Computed values

## SrMnO₂I [Cmcm, #63]
r²SCAN+U results
compression modulus: 48 GPa

## Na₃BiZn₂O₆ [C2/m, #12]
r2SCAN meta-GGA results
compression modulus: 105 GPa

## olivine Mn₂GeS₄
r2SCAN meta-GGA results
compression modulus: 60 GPa

## ZrTi2Ru [P4mm]
PET-OMAD-S (machine-learned potential) results
compression modulus: 127 GPa